DFT results

CoRbBr₃ [P6₃/mmc] by hybrid DFT (HSE06) → calculated least direct gap 3.71 eV
YCsS₄ [P4/nbm] by an optimally tuned hybrid (PBE-based) → tuned share of exact exchange at short range 29.1 %, spread of the Wannier function that it's tuned on 2.59 Å²
ZB gallium monoarsenide, arsenic-site tellurium adjacent to arsenic-site oxygen by hybrid DFT (HSE06) (remark: the host may rearrange around O_As–Te_As(0); the host may rearrange around O_As(-1)) → binding energy (positive if they attract) (Fermi level at the conduction band's bottom) 0.86 eV
Pb₂Ag₅O₆ [P3̄1m], neutral oxygen self-interstitial, 39-atom cell, from the pure elements by hybrid DFT (HSE06) (remark: doubtful: it includes the strain energy of another functional's geometry) → formation energy 1.43 eV
Sn₄RuLi [I4/mcm] by DFT (r2SCAN) (remark: metallic, and in good metals electrons carry most of the heat) → electronic thermal conductivity by Wiedemann Franz at 300 K 19 W/(m K), bulk over shear modulus 1.47, longitudinal sound speed 4.38 km/s, transverse sound speed 2.62 km/s, mean sound speed 2.90 km/s, Debye temperature 314 K, minimum lattice thermal conductivity 0.71 W/(m K)
La2FeZnO6 [R-3] by r²SCAN-L → net magnetic moment 0.20 μB per atom
Bi2Te3-type indium sesquitelluride, electrons by r²SCAN + SOC (remark: The undoped crystal's own electrons and holes change the coefficient by 10 μV/K or more up to 10²¹ per cm³ at 300 K, up to 10²¹ at 600 K and up to 10²¹ at 900 K, and the second set's often at heavier doping and lower temperature too. Those values, of which some even have their sign reversed, hang on the overlap, and on giving electrons and holes the same relaxation time. r2SCAN can close a real gap. HSE06 gives these bands no gap) → Seebeck coefficient at 300 K (doping 1e+18 per cm³) 4 μV/K, Seebeck coefficient at 300 K (doping 1e+19 per cm³) 4 μV/K, Seebeck coefficient at 300 K (doping 1e+20 per cm³) 4 μV/K, Seebeck coefficient at 300 K (doping 1e+21 per cm³) -1 μV/K
VTaC [P31m] by DFT (PBEsol) → elastic constant C33 461.1 GPa, elastic constant C44 146.0 GPa, Poisson's ratio (Hill average) 0.278, longitudinal speed of sound in a polycrystal 6.423 km/s, transverse speed of sound in a polycrystal 3.561 km/s, elastic Debye temperature 513.7 K
Ti₄ON [I4₁md] by DFT (r2SCAN) → volume 12.2 Å³ per atom
In₃PdCa₄ [P4/mmm] by DFT (r2SCAN) → resistivity times mean free path along worst axis 13.5 ×10⁻¹⁶ Ω m²
CaMgCrO4F [C2/c] by r²SCAN+U → distance to the next valence band of its spin 2.09 eV
Cs2Mg2InCl7 [I4/mmm] by r²SCAN+rVV10 → field gradient Vzz (Cs) 0.133 ×10²¹ V/m², field gradient's asymmetry (Cs) 0.00, quadrupole coupling size (Cs) 0.011 MHz, highest NQR line (Cs) 0.002 MHz, field gradient Vzz (Mg) -0.46 ×10²¹ V/m², field gradient's asymmetry (Mg) 0.00
sulvanite Cu3NbS4 [P-43m] by BLYP → calculated least direct gap 2.00 eV
SnPt₃Sb₅ [P2/m] by DFT (r2SCAN) → states at Fermi level with spin-orbit coupling 0.21 per eV per atom
SnCuIrRh [F4̄3m] by DFT (r2SCAN) → states at the Fermi level per eV per atom of its element (Rh 4d) 0.51, states at the Fermi level per eV per atom of its element (Ir 5d) 0.51, states at the Fermi level per eV per atom of its element (Cu 3d) 0.16, states at the Fermi level per eV per atom of its element (Sn 5s) 0.015, states at the Fermi level per eV per atom of its element (Sn 5p) 0.10
triphylite (lithium ferrophosphate) by r²SCAN+U → vibrational free energy (50 K) 85 meV/atom, vibrational free energy (100 K) 84 meV/atom, vibrational free energy (200 K) 76 meV/atom, vibrational free energy (298 K) 63 meV/atom, vibrational free energy (600 K) -12 meV/atom, vibrational free energy (1000 K) -163 meV/atom
Fe₂CaSi₂ [I4/mmm] by DFT (r2SCAN) → elongation of the equilibrium shape 1, flatness of the equilibrium shape 1.212, mean surface energy of the equilibrium shape 1.42 J/m², formation energy of a 5 nm particle -0.173 eV per atom, sphericity of the equilibrium shape 0.94
Ca2Ag15In2 [R-3m] by DFT (r2SCAN) → field gradient Vzz (Ca) 0.63 ×10²¹ V/m², field gradient's asymmetry (Ca) 0.00, quadrupole coupling size (Ca) 0.621 MHz, highest NQR line (Ca) 0.133 MHz, field gradient Vzz (In) -6.88 ×10²¹ V/m², field gradient's asymmetry (In) 0.00
Be2BPN4 [Pc], temperature: 300 by Boltzmann equation in r²SCAN → mean lattice thermal conductivity in r2SCAN at 300 K 199.8 W/(m K), lattice thermal conductivity in its worst direction at 300 K by the Boltzmann equation in r2SCAN 190.05 W/(m K), ratio of the best direction's lattice thermal conductivity to the worst's at 300 K by the Boltzmann equation in r2SCAN 1.11, mean width of the phonons, as a share of their frequency, at 300 K by the Boltzmann equation in r2SCAN 0.11 %, share of the lattice thermal conductivity that is tunnelling between modes at 300 K by the Boltzmann equation in r2SCAN 0.08 %
C₁₃H₁₂MnN₈ [P1̄] by hybrid DFT (HSE06) → calculated least direct gap 1.94 eV
P63mc CdBr2(0001) [4H polytype] on P63/mmc MnTe(10-10) by r²SCAN+rVV10 → work of separation 0.177 J/m², shortest distance across 4.11 Å, interface dipole -0.0207 eV
Au₂YLaGe₂ [P3m1] by hybrid DFT (HSE06) → calculated band gap with spin-orbit coupling 0.00 eV
TiCrMnO₆ [P4₂nm] by r²SCAN+U → electron mass (in the ab plane) 2.6 m_e, electron mass (along c) 5.9 m_e
AuAgCl₆ [C2/m] by r²SCAN+rVV10 → electron mass (along a) 0.22 m_e, electron mass (normal to the ab plane) 17 m_e, electron mass (along b) 24 m_e